Simulation summary

Compound  Symmetry  Case  Functional  Result
Lu3PtAl3Ge2  P-62m  -  Eliashberg theory (on r2SCAN's linear response, with PBEsol's spin-orbit correction)  clean-limit coherence length (r2SCAN, with any SOC correction) 136 nm; electron–phonon coupling constant times mean square phonon energy (r2SCAN, including any spin–orbit correction) 249 meV²; ω<sub>log</sub> (r2SCAN, with any SOC correction) 15.4 meV
NW<sub>7</sub>  Amm2, No. 38  spin-orbit: if heavy  Eliashberg theory (on r2SCAN's linear response, with PBEsol's spin-orbit correction)  clean-limit coherence length (r2SCAN, with any SOC correction) 232 nm; relative spread of the superconducting gap Δ<sub>k</sub> across the Fermi surface 133 %; electron–phonon coupling constant times mean square phonon energy (r2SCAN, including any spin–orbit correction) 377 meV²